First-principles data

DFT-r2SCAN run on Tl2F5 [C2/c] finished: E_f = -1.96 eV atom⁻¹
WC run on ordered CoNiAs0.5P0.5 [Imma] (remark: doubtful: it includes the strain energy of another functional's geometry) finished: E_f = -0.42 eV atom⁻¹
TM run on Mg4Hg2STe5 [P3m1] (remark: doubtful: it includes the strain energy of another functional's geometry) finished: E_f = -0.57 eV atom⁻¹
DFT-r2SCAN run on LaCeO2S [P3m1] finished: E_f = -3.42 eV atom⁻¹